| crystal | symmetry | expt. | functional | remark | result |
|---|---|---|---|---|---|
| PtMn₂I₈ | C2/m, No. 12 | - | r²SCAN+U+rVV10 | - | energy above hull 66 meV/atom; density 5.30 g/cm³; formation energy with spin-orbit coupling -0.454 eV/atom |
| In₂CeNaBr₆ | R3, No. 146 | - | r²SCAN+U | - | energy above hull 35 meV/atom; density 3.97 g/cm³ |
| CsPrZnTe3 | Cmcm | density 5.379 g/cm³ (orthorhombic, 153 K, calculated from X-ray cell) | r²SCAN+rVV10 | 4f levels left out | energy above hull 0.0 meV/atom; density 5.33 g/cm³; formation energy with spin-orbit coupling -1.294 eV/atom |
| In₂Ag₂GeS₆ | Cc, No. 9 | density 4.6604 g/cm³ (monoclinic, calculated from X-ray cell, X-ray diffraction) | DFT (r2SCAN) | - | energy above hull 0.0 meV/atom; cohesive energy 3.45 eV/atom; density 4.54 g/cm³ |